Computed values

Calculations on chalcopyrite MgSnAs2 with r2SCAN+rVV10 yield a unit cell volume of 437.6 Å³ and a number of atoms in the cell of 16.
With PBEsol, we obtain for BaAu2Ge (P63/mmc) a unit cell volume (Z = 2) of 200.7 Å³.
Calculations on ZrTaNb4N6 (P3m1) with PBE yield a unit cell volume of 131.9 Å³, a number of formula units Z of 1 and a volume per atom of 10.99 Å³.
With PET-OMat-S+D3(BJ) (machine-learned potential), we obtain for BaSb2O6 (Pbam) a unit cell volume of 250.6 Å³ and a number of atoms in the cell of 18.
With PBE, we obtain for In2Ga2AlN5 (Imm2) a unit cell volume of 262.3 Å³, a number of formula units Z of 2 and a volume per atom of 13.11 Å³.
With AM05, we obtain for ThC12 (Fm-3m) a unit cell volume of 374.8 Å³, a number of atoms in the cell of 52 and a volume per atom of 7.207 Å³.
With PBE, we obtain for SnSiO4 (Pmn21) a unit cell volume of 122.7 Å³ and a number of formula units Z of 2.
With r2SCAN, we obtain for In3Ga4NAs6 (Cm) a unit cell volume (Z = 2) of 644.3 Å³.
Calculations on Na2YBiTe3Se (Pm) with PET-MAD-S 1.6 (machine-learned potential) yield a unit cell volume of 247.9 Å³ and a number of atoms in the cell of 8.
Calculations on LaIr2P2 (P4/nmm) with r2SCAN yield a unit cell volume of 169.9 Å³, a number of formula units Z of 2 and a volume per atom of 16.99 Å³.
Calculations on AuGa2 (Fm-3m) with PBEsol yield a unit cell volume (12 atoms) of 225.0 Å³.
With HSE06, we obtain for BaAl2GeO6 (R-3) a unit cell volume (hexagonal axes, Z = 3) of 391.5 Å³ and a volume per atom of 13.05 Å³.
Calculations on TiSiN2O (Cc) with r2SCAN yield a unit cell volume of 281.6 Å³ and a number of atoms in the cell of 20.
Calculations on CoPt (Pmma) with MACE-MPA-0 (machine-learned potential) yield a unit cell volume of 53.89 Å³, a number of formula units Z of 2 and a volume per atom of 13.47 Å³.
With r2SCAN, we obtain for cubic K2LiAlF6 a unit cell volume of 477.6 Å³, a number of atoms in the cell of 40 and a volume per atom of 11.94 Å³.
With PET-OMat-S (machine-learned potential), we obtain for Y2Se2Te (Immm) a unit cell volume of 323.8 Å³, a number of formula units Z of 2 and a volume per atom of 32.38 Å³.
Calculations on BaCaZnN2 (I4mm) with HSE06 yield a unit cell volume of 198.1 Å³ and a number of formula units Z of 2.
With PBE+U, we obtain for Cs3CuMnO4 (Cmcm) a unit cell volume of 792.7 Å³ and a number of atoms in the cell of 36.
With SevenNet-l3i5 (machine-learned potential), we obtain for Li4HfPtO6 (C2) a unit cell volume (24 atoms) of 238.6 Å³ and a volume per atom of 9.940 Å³.
Calculations on L12 AuPd3 with PBEsol yield a unit cell volume of 60.46 Å³ and a number of formula units Z of 1.
Calculations on CeNiPd6 (Fm-3m) with r2SCAN yield a unit cell volume of 504.0 Å³ and a number of formula units Z of 4.
With r2SCAN, we obtain for Zr3NiP2 (Pnma) a unit cell volume (24 atoms) of 402.5 Å³.
Calculations on LiIrSe2 (R-3m) with BEEF-vdW yield a unit cell volume (hexagonal axes, Z = 3) of 228.3 Å³.
With r2SCAN, we obtain for Ti3Fe (Pm-3n) a unit cell volume of 117.5 Å³, a number of formula units Z of 2 and a volume per atom of 14.69 Å³.